Simulation summary

hexagonal NbTe₂ (P6̄m2) / rev-vdW-DF2 / heat of formation -0.4 eV atom⁻¹
NbTeSe2 (P2/m) / r2SCAN+rVV10 / n(Nb 4d) per atom summed over filled states 4.1 / n(Te 5s) per atom summed over filled states 1.9 / normalized first moment of the occupied Te 5s projected density of states about E_F -11.11 eV / n(Te 5p) per atom summed over filled states 4.1 / normalized first moment of the occupied Te 5p projected density of states about E_F -2.58 eV / n(Se 4p) per atom summed over filled states 4.3
monoclinic MnCr₂Se₃S (Cm) / r²SCAN / n(Mn 3d) per atom summed over filled states 5.3 / barycentre of the filled part of the Mn 3d band referenced to the valence band edge E_v -3.17 eV / n(Cr 3d) per atom summed over filled states 4.7 / barycentre of the filled part of the Cr 3d band referenced to the valence band edge E_v -2.34 eV / n(Se 4p) per atom summed over filled states 4.7 / barycentre of the filled part of the Se 4p band referenced to the valence band edge E_v -3.10 eV
tetragonal CuFeCrO₄ (P4₁22) / HSE / theoretical E_gap 2.2 eV
tetragonal In₄AlN₅ (100) (I4̄m2), 6.9 Å thick film / HSE12 (remark: doubtful: the cells may differ in a second way, such as a distortion that only some of them made, so their differences needn't come from the stated change) / theoretical E_gap 1.7 eV
triclinic BaCr₂(P₂O₇)₂ (010) (P1̄), outermost layer a half layer of Ba, subsurface O / r2SCAN+U / energy of filled surface states above the top of the valence band 0.82 eV / unoccupied surface-state position below the conduction band edge 1.31 eV / mean in-plane tensile surface stress 0.3 N/m
rhombohedral Ba₄AgF₁₀ (R3̄m) / r²SCAN / n(Ag 4d) per atom summed over filled states 9.3 / barycentre of the filled part of the Ag 4d band referenced to the valence band edge E_v -2.37 eV / n(Ba 5p) per atom summed over filled states 5.9 / barycentre of the filled part of the Ba 5p band referenced to the valence band edge E_v -10.05 eV / n(F 2p) per atom summed over filled states 5.8 / barycentre of the filled part of the F 2p band referenced to the valence band edge E_v -2.67 eV
6H-SiC, As replacing Si, Wyckoff 2b, x = 1/3, y = 2/3, z = 0.83, at the chemical potential limit most favourable to the defect / r2SCAN with HSE06 band edges (remark: further charges may be stable) / formation energy (charge +1, Fermi level at VBM) 0.10 eV / formation energy (charge 0, Fermi level at VBM) 2.94 eV
Ni2P2Se3S3 (P1), at 300 K / r2SCAN+rVV10 / frequency ω at which the normalized cumulative κ_L reaches 50% 41 cm^-1 / frequency ω at which the normalized cumulative κ_L reaches 90% 83 cm^-1
monoclinic Nd₂(XeF₂)₅(AsF₆)₆ (C2/m) / r2SCAN+rVV10 / conduction-band effective mass along c 7.9 m_0 / effective electron mass in the b direction 13 m_0
PtSe₂/WS₂ van der Waals heterostructure / HSE06 with r2SCAN's spin-orbit shift / theoretical band gap E_g of WS₂ 2.04 eV / theoretical band gap E_g of PtSe₂ 1.74 eV
tetragonal MgZr₂Ru₅Si₂ (P4/mbm) / r²SCAN / imaginary part of the dielectric constant due to interband transitions at 3 eV 19 / imaginary part of the dielectric constant due to interband transitions at 5 eV 10